First-principles data

Formula & Space group & Method & Unit cell volume (Z = 4) [Å³] \\
\hline
zinc-blende cadmium telluride & No. 216 & PBEsol+D3(BJ) & 267.9 \\